rev-vdW-DF2 run on HfSSe (P3m1), -3% biaxial strain in the (0001) plane finished: E(ε) − E(0) = 22.05 meV atom⁻¹, direction-averaged in-plane stress σ_ip (positive for tension) = -5.110 GPa
PBEsol run on ordered Hg0.75Zn0.25Te (Pm), uniaxial strain ∥ [100]: -3.6% finished: E(ε) − E(0) = 8.446 meV atom⁻¹, axial stress under uniaxial loading (tensile positive) = -2.247 GPa
PET-OMat-S (machine-learned potential) run on Mg2AsN3 (Cmc21), [100]–[001] shear strain: +2.25% finished: E(ε) − E(0) = 1.536 meV atom⁻¹, τ = 1.748 GPa
PBEsol run on BaCdOSe (P63mc), +1.5% isotropic strain within the (0001) plane finished: E(ε) − E(0) = 3.160 meV atom⁻¹, direction-averaged in-plane stress σ_ip (positive for tension) = 1.411 GPa
PET-OMat-S (machine-learned potential) run on TiAl3-type TaNi3, -1.2% isotropic strain within the (001) plane finished: E(ε) − E(0) = 3.623 meV atom⁻¹, direction-averaged in-plane stress σ_ip (positive for tension) = -3.986 GPa
r²SCAN+rVV10 run on alpha-TeO2 (P41212), -1.2% uniaxial strain along [100] finished: E(ε) − E(0) = -0.046 meV atom⁻¹, axial stress under uniaxial loading (tensile positive) = 0.059 GPa
PBEsol run on 2H-SiC (P63mc), +1.5% shear strain between [1-100] and [11-20] finished: E(ε) − E(0) = 1.425 meV atom⁻¹, τ = 2.943 GPa
PBEsol run on Ga5AlP2As4 (R3), +3.6% uniaxial strain along [1-100] finished: E(ε) − E(0) = 9.826 meV atom⁻¹, axial stress under uniaxial loading (tensile positive) = 3.927 GPa
PET-MAD-S 1.6 (machine-learned potential) run on Mg2Cd4S3Se3 (P3m1), +2% (0001) biaxial strain, out-of-plane dimension fixed finished: E(ε) − E(0) = 7.733 meV atom⁻¹, direction-averaged in-plane stress σ_ip (positive for tension) = 2.270 GPa
PET-OMat-S (machine-learned potential) run on PbSn (R-3m), uniaxial strain ∥ [1-100]: -1% finished: E(ε) − E(0) = 0.346 meV atom⁻¹, axial stress under uniaxial loading (tensile positive) = -0.295 GPa
r2SCAN run on Al3PSb2 (I-4m2), -4.5% biaxial strain in the (001) plane, other dimensions held finished: E(ε) − E(0) = 54.25 meV atom⁻¹, direction-averaged in-plane stress σ_ip (positive for tension) = -8.098 GPa
PET-MAD-S 1.6 (machine-learned potential) run on GeSe2 (I-42d), -3% isotropic strain within the (110) plane finished: E(ε) − E(0) = 6.926 meV atom⁻¹, direction-averaged in-plane stress σ_ip (positive for tension) = -1.321 GPa
PBEsol run on KNaTiF6 (P312), +2% isotropic strain within the (10-10) plane finished: E(ε) − E(0) = 1.373 meV atom⁻¹, direction-averaged in-plane stress σ_ip (positive for tension) = 0.648 GPa
PBEsol+D3(BJ) run on Al2BP3 (I-4m2), [001]–[110] shear strain: +4.5% finished: E(ε) − E(0) = 7.091 meV atom⁻¹, τ = 2.999 GPa
r2SCAN run on ordered HgGeP0.5As1.5 (C2), -0.5% isotropic strain within the (001) plane finished: E(ε) − E(0) = 0.532 meV atom⁻¹, direction-averaged in-plane stress σ_ip (positive for tension) = -0.631 GPa
Tersoff (force field) run on wurtzite BeO, -2% isotropic strain within the (10-10) plane finished: E(ε) − E(0) = 9.901 meV atom⁻¹, direction-averaged in-plane stress σ_ip (positive for tension) = -11.02 GPa
rigid-ion Morse (force field) run on Zn2SiO4-V (Imma), +3% isotropic strain within the (001) plane finished: E(ε) − E(0) = 15.15 meV atom⁻¹, direction-averaged in-plane stress σ_ip (positive for tension) = 7.910 GPa
PBEsol run on InPO4 (Cmmm), [010]–[100] shear strain: +3.6% finished: E(ε) − E(0) = 1.394 meV atom⁻¹, τ = 1.365 GPa
PET-MAD-S 1.6+D3(BJ) (machine-learned potential) run on CuAu-ordered CuAlSe2, uniaxial strain ∥ [110]: +0.8% finished: E(ε) − E(0) = 0.145 meV atom⁻¹, axial stress under uniaxial loading (tensile positive) = 0.305 GPa
PET-OMat-S (machine-learned potential) run on ScNbMoGa (P4mm), +1% (110) biaxial strain, out-of-plane dimension fixed finished: E(ε) − E(0) = 2.912 meV atom⁻¹, direction-averaged in-plane stress σ_ip (positive for tension) = 2.539 GPa
SOGGA run on lithium niobite (LiNbO2), -1% isotropic strain within the (10-10) plane finished: E(ε) − E(0) = 2.558 meV atom⁻¹, direction-averaged in-plane stress σ_ip (positive for tension) = -3.914 GPa
HSE06 run on Au2In2Sb (P-3m1), -3% uniaxial strain along [11-20] (remark: doubtful: the k-mesh, or the interpolation on it, may be too coarse) finished: E(ε) − E(0) = -2.209 meV atom⁻¹, axial stress under uniaxial loading (tensile positive) = 0.272 GPa
PET-OMat-S (machine-learned potential) run on Ce2N2Se (P-3m1), -3% biaxial strain in the (0001) plane finished: E(ε) − E(0) = 23.30 meV atom⁻¹, direction-averaged in-plane stress σ_ip (positive for tension) = -6.998 GPa
LDA run on BiGaF6 (R-3), +1% biaxial strain in the (11-20) plane, other dimensions held (remark: doubtful: it relaxed to a cell whose proportions differ from the given one's by over 8%) finished: E(ε) − E(0) = 0.749 meV atom⁻¹, direction-averaged in-plane stress σ_ip (positive for tension) = 0.864 GPa
PBEsol run on ordered SrTa0.5Nb0.5F7 (Pm), +1.5% (001) biaxial strain, out-of-plane dimension fixed finished: E(ε) − E(0) = 2.065 meV atom⁻¹, direction-averaged in-plane stress σ_ip (positive for tension) = 1.596 GPa
PET-MAD-S 1.6 (machine-learned potential) run on Pd4Ag5 (C2/m), -0.75% isotropic strain within the (001) plane finished: E(ε) − E(0) = 0.974 meV atom⁻¹, direction-averaged in-plane stress σ_ip (positive for tension) = -1.295 GPa
r2SCAN run on ordered Mg0.75Hg0.25Te (P-43m), uniaxial strain ∥ [001]: -1.5% finished: E(ε) − E(0) = 0.529 meV atom⁻¹, axial stress under uniaxial loading (tensile positive) = -0.323 GPa
r2SCAN run on Pb5Se4Te (R-3m), +1% biaxial strain in the (0001) plane finished: E(ε) − E(0) = 1.343 meV atom⁻¹, direction-averaged in-plane stress σ_ip (positive for tension) = 0.700 GPa
PET-MAD-S 1.6 (machine-learned potential) run on antifluorite Ca2Si, uniaxial strain ∥ [001]: +3% finished: E(ε) − E(0) = 7.333 meV atom⁻¹, axial stress under uniaxial loading (tensile positive) = 2.560 GPa
r2SCAN run on BiSbGeO5 (Cm), +0.8% uniaxial strain along [001] finished: E(ε) − E(0) = 0.361 meV atom⁻¹, axial stress under uniaxial loading (tensile positive) = 0.931 GPa
PET-OMAD-S (machine-learned potential) run on Ni2B (I4/mcm), uniaxial strain ∥ [001]: -2.4% finished: E(ε) − E(0) = 4.377 meV atom⁻¹, axial stress under uniaxial loading (tensile positive) = -6.930 GPa
TM run on beta-Si3N4 (P63/m), +1.5% biaxial strain in the (0001) plane finished: E(ε) − E(0) = 7.882 meV atom⁻¹, direction-averaged in-plane stress σ_ip (positive for tension) = 8.235 GPa